First-principles data

Crystal & Symmetry & System & Theory & Remark & Result \\
\hline
NiPt3Ge & Pnma & - & DFT (r2SCAN) & - & electronic density of states N(E_F) with SO coupling 0.57 per eV per atom \\
double perovskite IrLiO6Sm2 & - & - & hybrid DFT (HSE06) & 4f levels left out & computed minimum vertical gap between the valence and conduction bands 1.52 eV \\
LaS3Yb & Pnma & - & hybrid DFT (HSE06) & - & computed E_gap 2.08 eV \\
La2O2P2RhRu & P-4m2 & - & DFT (r2SCAN) & - & C_abs/V of a small sphere in water (400–700 nm) 13 μm²/μm³; C_abs/V of a small sphere in water (700–1350 nm) 3.9 μm²/μm³ \\
CuZr3 & Imm2 & - & DFT (r2SCAN) & - & Im ε_inter at ħω = 0.5 eV 78; Im ε_inter at ħω = 0.75 eV 63; Im ε_inter at ħω = 1 eV 52; Im ε_inter at ħω = 1.25 eV 39; Im ε_inter at ħω = 1.5 eV 34; Im ε_inter at ħω = 2 eV 22 \\
CdIn2GeN4 & I-42m & - & DFT (r2SCAN) & - & ΔE_f -0.09 eV/atom \\
VH2 & I4/mmm & - & DFT (r2SCAN) & - & max. atomic moment 1.32 μ_B; magnetization 0.00 T; spin polarization ratio at the Fermi energy (absolute value) 0.00 %; ferromagnetic stabilization energy relative to the lowest competing magnetic order -143 meV per magnetic atom \\
C2ONSF & Pca21 & - & r2SCAN+D4 & - & bulk modulus B 9 GPa \\
Co3La2Ru & Cm & - & DFT (r2SCAN) & - & average volume of lanthanum atoms by Bader partitioning 20.0 Å3; average volume of cobalt atoms by Bader partitioning 15.4 Å3; average volume of ruthenium atoms by Bader partitioning 19.9 Å3 \\
Ag2AsCuS4 & I-4 & - & DFT (r2SCAN) & - & effective mass of holes in the a–b plane 0.93 mₑ; c-axis hole mass m_h,c 0.96 mₑ \\
Hf2S2Se4Ta & P3m1 & ε_[0001] = +0.8%, uniaxial & rev-vdW-DF2 & - & N(E) within ~0.2 eV of E_F 0.322 states/eV per atom; ΔE vs. the undeformed cell 0.128 meV atom⁻¹; uniaxial stress (+ tensile, − compressive) 0.321 GPa \\
B4Ti3 & Immm & - & HSE06 with spin–orbit coupling & - & σ_a/τ (undoped, 300 K) 710 ×10¹⁸ per Ω m s; σ_a/τ (undoped, 600 K) 700 ×10¹⁸ per Ω m s; σ_a/τ (undoped, 900 K) 700 ×10¹⁸ per Ω m s; conductivity-to-relaxation-time ratio (undoped, b direction, 300 K) 290 ×10¹⁸ per Ω m s; conductivity-to-relaxation-time ratio (undoped, b direction, 600 K) 300 ×10¹⁸ per Ω m s; conductivity-to-relaxation-time ratio (undoped, b direction, 900 K) 300 ×10¹⁸ per Ω m s \\
GaPd2Pr & Pnma & - & DFT (r2SCAN) & - & single-crystal elastic constant C44 33.6 GPa; single-crystal elastic constant C55 46.2 GPa; single-crystal elastic constant C66 35.3 GPa \\
RbC4O2N2H3S & C2/m & - & r2SCAN shifted to the HSE06 gap & - & photon energy at which the direct absorption coefficient reaches 1 μm⁻¹ 3.99 eV; computed absorption edge offset above E_g 0.01 eV; photon energy at which the direct absorption coefficient reaches 10 μm⁻¹ 4.03 eV; optical absorption coefficient for vertical transitions at a wavelength of 589 nm 0.00 per μm; ideal PCE at 0.5 μm absorber thickness (direct transitions only) 0.0 % \\
C10H22O4SeSn2 & P-1 & - & r2SCAN+rVV10 & - & electric field gradient V_zz at Se -64.7 ×10²¹ V/m²; EFG asymmetry parameter η at the Se site 0.46 \\
Ga12Nd2Pd & P4/nbm & - & DFT (r2SCAN) & - & density of states at the Fermi energy 0.24 per eV per atom \\
cubic LaSn3(111) deposited on cubic Co2MnSi(111) & - & - & r2SCAN+rVV10 & - & work of separation W_sep 2.98 J/m²; shortest interfacial contact distance 2.47 Å; contact potential difference (CPD) -0.23 eV \\
Sc3Al & Pm-3m & - & DFT (r2SCAN) & - & electric field gradient V_zz at Sc -0.79 ×10²¹ V/m²; EFG asymmetry parameter η at the Sc site 0.00; magnitude of C_Q(Sc) 4.18 MHz; highest Sc NQR frequency 0.896 MHz; electric field gradient V_zz at Al 0.00 ×10²¹ V/m² \\
C10H12ClNO2 & P-1 & - & r2SCAN+rVV10 & - & single-crystal elastic constant C44 5.8 GPa; single-crystal elastic constant C55 4.5 GPa; single-crystal elastic constant C66 8.8 GPa; single-crystal elastic constant C14 -0.2 GPa; single-crystal elastic constant C15 -0.1 GPa; single-crystal elastic constant C16 -4.8 GPa \\
SSb2Te2 & Imm2 & same cell size and shape as Ga2STe2 & r2SCAN+D3(BJ) & - & N(E) within ~0.2 eV of E_F 0.418 states/eV per atom \\
HNSr & I4mm & (110) slab, slab thickness = 13.2 Å & DFT (r2SCAN) & - & surface electron affinity (EA) 0.99 eV \\
Hf3Nb3Si2 & R32 & superlattice with a 1 + 1 repeat & DFT-PBEsol & - & N(E) within ~0.4 eV of E_F 1.134 states/eV per atom \\
C9H6FNO3S & P-1 & - & r2SCAN+rVV10 & - & single-crystal elastic constant C24 -1.5 GPa; single-crystal elastic constant C25 -1.0 GPa; single-crystal elastic constant C26 1.4 GPa; single-crystal elastic constant C34 10.4 GPa; single-crystal elastic constant C35 5.4 GPa; single-crystal elastic constant C36 0.5 GPa \\
Cu2LaMg & Fm-3m & under biaxial strain of +2.4% in the (111) plane & DFT (LDA) & - & computed E_gap 0.00 eV \\
Nb6SnTe & Pm-3 & - & DFT (r2SCAN) & - & C_abs/V of a small sphere in water (400–700 nm) 9.7 μm²/μm³; C_abs/V of a small sphere in water (700–1350 nm) 3.6 μm²/μm³ \\
CuHgO4P & C2/m & - & hybrid DFT (HSE06) & - & computed E_gap 3.78 eV \\
cubic V3Sn(100) deposited on trirutile MgTa2O6(101) & - & - & r2SCAN+rVV10 & this method failed a lab check: work of separation & work of separation W_sep 2.31 J/m² \\
Al3GaNPAs2 & Cm & - & DFT-PBEsol & - & average electron effective mass 0.16 mₑ \\
Ba2Au4Ga3Al & P-4m2 & - & DFT (r2SCAN) & - & spectral width of the hyperbolic regime 0.00 eV; average interband ε₂ between 800 and 2500 nm 35 \\
double perovskite Ba2O6SbY & Fm-3m & 121Sb Mössbauer resonance & DFT (r2SCAN) & - & Sb isomer shift δ (vs. InSb) 8.43 mm/s; Mössbauer quadrupole coupling of antimony 0.00 mm/s \\
ScVB4 & P6/mmm & - & DFT (r2SCAN) & - & density of states at the Fermi energy 0.21 per eV per atom \\
ordered Cs2K0.5Li0.5FeF6 & R-3m & neutral Cs monovacancy, Cs-rich chemical potential, lattice site 6c, frac. coords. [0, 0, 0.29] & r2SCAN+U & - & formation enthalpy 6.36 eV \\